* GaLiNiZr in F-43m: r2SCAN E(VB) − E(VB−1) 0.21 eV